We ran PET-OMat-S (machine-learned potential) on cubic CoGe (ε_biax = +1.5% in the (111) plane, all other strains zero) and found that its ΔE vs. the undeformed cell is 5.714 meV per atom and its average in-plane stress (tensile positive) is 4.708 GPa.
We ran vdW-DF3-opt1 on HfSeH2 in R3m (-0.75% biaxial strain parallel to (0001)) and found that its ΔE vs. the undeformed cell is 1.405 meV per atom and its average in-plane stress (tensile positive) is -2.322 GPa.
We ran r²SCAN on Na3HF2 in Immm (+1.6% [001] uniaxial strain) and found that its ΔE vs. the undeformed cell is 0.678 meV per atom and its longitudinal stress in uniaxial tension (+) or compression (−) is 1.076 GPa.
We ran GGA-PBEsol on Mg6SSe2Te3 in Pm (-2.4% biaxial strain parallel to (100)) and found that its ΔE vs. the undeformed cell is 6.128 meV per atom and its average in-plane stress (tensile positive) is -1.416 GPa.
When Ag3CdPt6 in Pm (+1.5% biaxial strain parallel to (010)) is calculated with GGA-PBEsol (remark: doubtful), the ΔE vs. the undeformed cell is 7.684 meV per atom.
When Ga5PAs4 in I-4m2 (ε_biax = +1.6% in the (001) plane, all other strains zero) is calculated with TM (remark: doubtful: the cell isn't fully relaxed), the ΔE vs. the undeformed cell is 6.310 meV per atom and the average in-plane stress (tensile positive) is 2.700 GPa.
We ran GGA-PBEsol on Al2Se2Te in I4_1md (-4.5% [100] uniaxial strain) and found that its ΔE vs. the undeformed cell is 9.833 meV per atom and its longitudinal stress in uniaxial tension (+) or compression (−) is -2.577 GPa.
When AuNi2Hf2 in P4/mbm (-2% biaxial strain parallel to (100)) is calculated with r²SCAN (remark: doubtful), the ΔE vs. the undeformed cell is 11.72 meV per atom.
We ran r²SCAN on LiSb3O4Cl2 in Amm2 (+3% biaxial strain parallel to (100)) and found that its ΔE vs. the undeformed cell is 11.84 meV per atom and its average in-plane stress (tensile positive) is 3.504 GPa.
We ran SevenNet-0 (machine-learned potential) on Ca5SrO6 in C2/m (ε_biax = -1.5% in the (001) plane, all other strains zero) and found that its ΔE vs. the undeformed cell is 5.067 meV per atom and its average in-plane stress (tensile positive) is -3.781 GPa.
When Mg2SnSiN4 in I-4 (+2% uniaxial strain along [001]) is calculated with GGA-PBEsol, the ΔE vs. the undeformed cell is 1.276 meV per atom and the longitudinal stress in uniaxial tension (+) or compression (−) is 1.791 GPa.
When Zr2CoNi3Ge3 in Amm2 (-1% biaxial strain in the (001) plane) is calculated with PET-OMat-S (machine-learned potential), the ΔE vs. the undeformed cell is 2.691 meV per atom and the average in-plane stress (tensile positive) is -2.984 GPa.
We ran GGA-PBEsol on In2Te5 in I4/m (-1.5% biaxial strain parallel to (001)) and found that its ΔE vs. the undeformed cell is 2.253 meV per atom and its average in-plane stress (tensile positive) is -0.774 GPa.
We ran r2SCAN+rVV10 on Pb3BaO4 in I4mm (+0.75% [100] uniaxial strain) and found that its ΔE vs. the undeformed cell is 0.293 meV per atom and its longitudinal stress in uniaxial tension (+) or compression (−) is 0.624 GPa.
When AgCuHgSnS4 in I-4 (+1% biaxial strain in the (100) plane) is calculated with r2SCAN+D3(BJ), the ΔE vs. the undeformed cell is 0.714 meV per atom and the average in-plane stress (tensile positive) is 0.504 GPa.
When Pb2Cs2I2Cl3Br in Amm2 (sheared by +1.8% between the [100] and [001] axes) is calculated with CAM-B3LYP, the ΔE vs. the undeformed cell is 0.213 meV per atom and the shear component of the stress tensor is 0.095 GPa.